Simulation summary

crystal	space group	method	remark	complexity factor of the electrons in HSE06	electron mass in HSE06, in the lightest direction [mₑ]	least vertical distance from the electrons' band to the next, near its edge, in HSE06 [eV]	assured complexity factor of the electrons in HSE06	assured density-of-states mass of the electrons in HSE06 [mₑ]	least vertical distance from the electrons' band to the next, near its edge, in HSE06, up to 5 eV [eV]
PrZr6Sb7O24	P1	HSE	without spin-orbit coupling	1.4	0.78	0.33	1.3	1.27	0.33